At the DFT (r2SCAN) level, TiPdP in Pnma shows an energy above hull (E_hull) of 12 meV atom⁻¹, an E_coh of 5.03 eV atom⁻¹, an electronic density of states at the Fermi level N(EF) of 0.46 per eV per atom, an unenhanced Sommerfeld coefficient γ of 3.27 mJ/(mol K²) and a theoretical density of 7.13 g/cm³.
According to DFT (r2SCAN), Cu2 Ni1 Sc3 Zn3 in P-62m has an energy above hull (E_hull) of 26 meV atom⁻¹, an E_coh of 3.57 eV atom⁻¹, an electronic density of states at the Fermi level N(EF) of 0.76 per eV per atom, an unenhanced Sommerfeld coefficient γ of 16.02 mJ/(mol K²) and a theoretical density of 6.01 g/cm³.
At the DFT (r2SCAN) level, Fe1 Ni9 V2 in P4/mmm shows an energy above hull (E_hull) of 44 meV atom⁻¹, an E_coh of 4.80 eV atom⁻¹, an electronic density of states at the Fermi level N(EF) of 0.69 per eV per atom, an unenhanced Sommerfeld coefficient γ of 19.6 mJ/(mol K²) and a theoretical density of 8.72 g/cm³.
At the DFT (r2SCAN) level, Hg1 In3 Ir1 in Pm-3m shows an energy above hull (E_hull) of 0.0 meV atom⁻¹, an E_coh of 3.17 eV atom⁻¹, an electronic density of states at the Fermi level N(EF) of 0.24 per eV per atom, an unenhanced Sommerfeld coefficient γ of 2.85 mJ/(mol K²), a theoretical density of 8.87 g/cm³ and a SOC-corrected formation energy of -0.206 eV atom⁻¹.
According to DFT (r2SCAN), SrZr3N4 in P63/mmc has an energy above hull (E_hull) of 7 meV atom⁻¹, an E_coh of 6.51 eV atom⁻¹, an electronic density of states at the Fermi level N(EF) of 0.21 per eV per atom, an unenhanced Sommerfeld coefficient γ of 4.00 mJ/(mol K²) and a theoretical density of 6.57 g/cm³.
According to DFT (r2SCAN), ordered Au3In1.5Al0.5 in P21/m has an energy above hull (E_hull) of 52 meV atom⁻¹, an E_coh of 3.35 eV atom⁻¹, an electronic density of states at the Fermi level N(EF) of 0.33 per eV per atom, an unenhanced Sommerfeld coefficient γ of 3.85 mJ/(mol K²), a theoretical density of 12.91 g/cm³ and a SOC-corrected formation energy of -0.222 eV atom⁻¹.
According to DFT (r2SCAN), Al1 P2 Ti6 in P-62m has an energy above hull (E_hull) of 89 meV atom⁻¹, an E_coh of 5.08 eV atom⁻¹, an electronic density of states at the Fermi level N(EF) of 0.37 per eV per atom, an unenhanced Sommerfeld coefficient γ of 7.83 mJ/(mol K²) and a theoretical density of 4.48 g/cm³.
At the DFT (r2SCAN) level, Pt5 Si4 Sr2 in Fmmm shows an energy above hull (E_hull) of 99 meV atom⁻¹, an E_coh of 5.49 eV atom⁻¹, an electronic density of states at the Fermi level N(EF) of 0.44 per eV per atom, an unenhanced Sommerfeld coefficient γ of 11.4 mJ/(mol K²), a theoretical density of 10.05 g/cm³ and a SOC-corrected formation energy of -0.859 eV atom⁻¹.